Computed values

SrNaP3O9 [P-1, No. 2]
functional: DFT (r2SCAN)
vib. entropy (50 K): 18 J/(mol K)
vib. entropy (100 K): 67 J/(mol K)
vib. entropy (200 K): 165 J/(mol K)
vib. entropy (298 K): 248 J/(mol K)
vib. entropy (600 K): 433 J/(mol K)
vib. entropy (1000 K): 594 J/(mol K)